DFT results

Calculations on RuIr$_2$ZnGa$_2$Ge$_2$ (Pnn2) with r²SCAN, harmonic yield a ratio of upper to lower edge energy of the lowest-energy phonon gap with the r2SCAN meta-GGA (taken as 1 if gapless) of 1, a zero-point energy E$_{ZP}$ from r2SCAN phonons of 31.1 meV atom⁻¹ and a lattice vibrational entropy (r2SCAN, T = 298 K) of 271.2 J/(mol K).

With r²SCAN, harmonic, we obtain for Cu$_5$Sn (F-43m) a ratio of upper to lower edge energy of the lowest-energy phonon gap with the r2SCAN meta-GGA (taken as 1 if gapless) of 1.16, a zero-point energy E$_{ZP}$ from r2SCAN phonons of 25.7 meV atom⁻¹ and a lattice vibrational entropy (r2SCAN, T = 298 K) of 237.6 J/(mol K).

With r²SCAN, harmonic, we obtain for palladium sulfate (PdSO4) (C2/c) a ratio of upper to lower edge energy of the lowest-energy phonon gap with the r2SCAN meta-GGA (taken as 1 if gapless) of 1.24, a zero-point energy E$_{ZP}$ from r2SCAN phonons of 91.7 meV atom⁻¹ and a lattice vibrational entropy (r2SCAN, T = 298 K) of 106.2 J/(mol K).

Calculations on Pb15NiS32 (I4) with r²SCAN, harmonic yield a ratio of upper to lower edge energy of the lowest-energy phonon gap with the r2SCAN meta-GGA (taken as 1 if gapless) of 1.16, a zero-point energy E$_{ZP}$ from r2SCAN phonons of 30.1 meV atom⁻¹ and a lattice vibrational entropy (r2SCAN, T = 298 K) of 1915 J/(mol K).

Calculations on HfAs (Fm-3m) with r²SCAN, harmonic yield a ratio of upper to lower edge energy of the lowest-energy phonon gap with the r2SCAN meta-GGA (taken as 1 if gapless) of 2.16, a zero-point energy E$_{ZP}$ from r2SCAN phonons of 26.2 meV atom⁻¹ and a lattice vibrational entropy (r2SCAN, T = 298 K) of 79.2 J/(mol K).

Calculations on Ba$_3$In$_2$O$_6$ (I4/mmm) (element: O) with r²SCAN, harmonic yield a ratio of upper to lower edge energy of the lowest-energy phonon gap with the r2SCAN meta-GGA (taken as 1 if gapless) of 1, a zero-point energy E$_{ZP}$ from r2SCAN phonons of 43.7 meV atom⁻¹, a lattice vibrational entropy (r2SCAN, T = 298 K) of 324 J/(mol K), a r2SCAN O-projected mean phonon frequency ⟨ω⟩ of 322 cm^-1, a ⟨F⟩_O (r²SCAN) of 124 N/m and a single-axis r.m.s. atomic displacement √⟨u²⟩ of O at T = 0 K (r2SCAN meta-GGA) of 0.0678 Å.

With r²SCAN, harmonic, we obtain for MgRe2N4 (P63/mmc) a ratio of upper to lower edge energy of the lowest-energy phonon gap with the r2SCAN meta-GGA (taken as 1 if gapless) of 1.21, a zero-point energy E$_{ZP}$ from r2SCAN phonons of 86.1 meV atom⁻¹ and a lattice vibrational entropy (r2SCAN, T = 298 K) of 100.1 J/(mol K).

Calculations on LiMg$_2$Si$_4$N$_7$ (P2$_1$) with r²SCAN, harmonic yield a ratio of upper to lower edge energy of the lowest-energy phonon gap with the r2SCAN meta-GGA (taken as 1 if gapless) of 1, a zero-point energy E$_{ZP}$ from r2SCAN phonons of 102.2 meV atom⁻¹ and a lattice vibrational entropy (r2SCAN, T = 298 K) of 144 J/(mol K).

Calculations on Cs2Al2OSe3 (P-1) with r²SCAN, harmonic yield a ratio of upper to lower edge energy of the lowest-energy phonon gap with the r2SCAN meta-GGA (taken as 1 if gapless) of 1.18, a zero-point energy E$_{ZP}$ from r2SCAN phonons of 37.8 meV atom⁻¹ and a lattice vibrational entropy (r2SCAN, T = 298 K) of 312.8 J/(mol K).

Calculations on RbCu$_2$VS$_4$ (Ama2) with r²SCAN, harmonic yield a ratio of upper to lower edge energy of the lowest-energy phonon gap with the r2SCAN meta-GGA (taken as 1 if gapless) of 1.06, a zero-point energy E$_{ZP}$ from r2SCAN phonons of 39.4 meV atom⁻¹ and a lattice vibrational entropy (r2SCAN, T = 298 K) of 257.6 J/(mol K).

With r²SCAN, harmonic, we obtain for Y3Ru2Cu (P4/mmm) a ratio of upper to lower edge energy of the lowest-energy phonon gap with the r2SCAN meta-GGA (taken as 1 if gapless) of 1, a zero-point energy E$_{ZP}$ from r2SCAN phonons of 24.4 meV atom⁻¹ and a lattice vibrational entropy (r2SCAN, T = 298 K) of 228.6 J/(mol K).

With harmonic phonons (r²SCAN, with PBEsol+U's Born charges), we obtain for Y$_3$RuO$_7$ (C222$_1$) a ratio of upper to lower edge energy of the lowest-energy phonon gap with the r2SCAN meta-GGA (taken as 1 if gapless) of 1, a zero-point energy E$_{ZP}$ from r2SCAN phonons of 62.9 meV atom⁻¹, a lattice vibrational entropy (r2SCAN, T = 298 K) of 220 J/(mol K) and a lattice specific heat at 298 K in the harmonic approximation (r2SCAN) of 216 J/(mol K).

Calculations on CuZnS$_2$ (R3m) with r²SCAN, harmonic yield a ratio of upper to lower edge energy of the lowest-energy phonon gap with the r2SCAN meta-GGA (taken as 1 if gapless) of 1.4, a zero-point energy E$_{ZP}$ from r2SCAN phonons of 38.8 meV atom⁻¹ and a lattice vibrational entropy (r2SCAN, T = 298 K) of 119.6 J/(mol K).

With r²SCAN, harmonic, we obtain for hexagonal Pd$_2$Ge a ratio of upper to lower edge energy of the lowest-energy phonon gap with the r2SCAN meta-GGA (taken as 1 if gapless) of 1.1, a zero-point energy E$_{ZP}$ from r2SCAN phonons of 25.9 meV atom⁻¹ and a lattice vibrational entropy (r2SCAN, T = 298 K) of 114.9 J/(mol K).

Calculations on Ca$_4$SnS$_5$ (C2/m) with r²SCAN, harmonic yield a ratio of upper to lower edge energy of the lowest-energy phonon gap with the r2SCAN meta-GGA (taken as 1 if gapless) of 1, a zero-point energy E$_{ZP}$ from r2SCAN phonons of 33.6 meV atom⁻¹ and a lattice vibrational entropy (r2SCAN, T = 298 K) of 312 J/(mol K).

With r²SCAN, harmonic, we obtain for Ca$_2$Rh (Fm-3m) a ratio of upper to lower edge energy of the lowest-energy phonon gap with the r2SCAN meta-GGA (taken as 1 if gapless) of 1, a zero-point energy E$_{ZP}$ from r2SCAN phonons of 23.1 meV atom⁻¹ and a lattice vibrational entropy (r2SCAN, T = 298 K) of 122.7 J/(mol K).

With r²SCAN, harmonic, we obtain for zinc metasilicate (ZnSiO3) (R3c) a ratio of upper to lower edge energy of the lowest-energy phonon gap with the r2SCAN meta-GGA (taken as 1 if gapless) of 1.03, a zero-point energy E$_{ZP}$ from r2SCAN phonons of 83.4 meV atom⁻¹ and a lattice vibrational entropy (r2SCAN, T = 298 K) of 71.5 J/(mol K). As measured, ZnSiO3 (phase not stated) has a standard entropy of 21.4 cal/(mol K) (298 K).

Calculations on Ba4Nb3O10 (I4/mmm) with r²SCAN, harmonic yield a ratio of upper to lower edge energy of the lowest-energy phonon gap with the r2SCAN meta-GGA (taken as 1 if gapless) of 1, a zero-point energy E$_{ZP}$ from r2SCAN phonons of 54.0 meV atom⁻¹ and a lattice vibrational entropy (r2SCAN, T = 298 K) of 400 J/(mol K).

With r²SCAN, harmonic, we obtain for HfSiOTe$_3$ (Cmmm) a ratio of upper to lower edge energy of the lowest-energy phonon gap with the r2SCAN meta-GGA (taken as 1 if gapless) of 1.36, a zero-point energy E$_{ZP}$ from r2SCAN phonons of 34.1 meV atom⁻¹ and a lattice vibrational entropy (r2SCAN, T = 298 K) of 220.2 J/(mol K).

Calculations on Rb$_2$Co$_3$Ga$_{13}$ (Pmma) with r²SCAN+rVV10, harmonic yield a ratio of upper to lower edge energy of the lowest-energy phonon gap with the r2SCAN meta-GGA (taken as 1 if gapless) of 1, a zero-point energy E$_{ZP}$ from r2SCAN phonons of 27.6 meV atom⁻¹ and a lattice vibrational entropy (r2SCAN, T = 298 K) of 664 J/(mol K).

Calculations on TaV$_2$C$_2$ (R-3m) with r²SCAN, harmonic yield a ratio of upper to lower edge energy of the lowest-energy phonon gap with the r2SCAN meta-GGA (taken as 1 if gapless) of 1.79, a zero-point energy E$_{ZP}$ from r2SCAN phonons of 72.5 meV atom⁻¹ and a lattice vibrational entropy (r2SCAN, T = 298 K) of 87.0 J/(mol K).

Calculations on Ti$_7$GaC$_8$ (Fm-3m) with r²SCAN, harmonic yield a ratio of upper to lower edge energy of the lowest-energy phonon gap with the r2SCAN meta-GGA (taken as 1 if gapless) of 1, a zero-point energy E$_{ZP}$ from r2SCAN phonons of 77.2 meV atom⁻¹, a lattice vibrational entropy (r2SCAN, T = 298 K) of 232 J/(mol K) and a harmonic ρc_v(298 K) from r2SCAN of 2.89 MJ/(m³·K).

Calculations on In$_2$GeTe (I-42d) with r²SCAN+rVV10, harmonic yield a ratio of upper to lower edge energy of the lowest-energy phonon gap with the r2SCAN meta-GGA (taken as 1 if gapless) of 1.19, a zero-point energy E$_{ZP}$ from r2SCAN phonons of 22.9 meV atom⁻¹ and a lattice vibrational entropy (r2SCAN, T = 298 K) of 172.8 J/(mol K).

Calculations on CsRb$_{11}$(OCN)$_{12}$ (C2) with r²SCAN, harmonic yield a ratio of upper to lower edge energy of the lowest-energy phonon gap with the r2SCAN meta-GGA (taken as 1 if gapless) of 2.79, a zero-point energy E$_{ZP}$ from r2SCAN phonons of 87.3 meV atom⁻¹ and a lattice vibrational entropy (r2SCAN, T = 298 K) of 1440 J/(mol K).